At the r2SCAN+rVV10 level, Pm-3n Nb3Pt(110) on R-3m RbYS2(10-14) (remark: this method failed a lab check: work of separation) shows a work of separation of 1.53 J/m².
According to r2SCAN+rVV10, Ag(111) on Cu₂CdSiSe₄(010) (remark: this method failed a lab check: work of separation) has a work of separation of 0.819 J/m².
At the r2SCAN+rVV10 level, NbBO₄(100) on KMgH₃(110) shows a work of separation of 1.98 J/m², a shortest distance across of 1.80 Å and an interface dipole of 1.08 eV.
According to r2SCAN+rVV10, Ca₄Sb₂O(001) on CaCl₂(010) has a work of separation of 0.357 J/m², a shortest distance across of 2.68 Å and an interface dipole of -0.939 eV.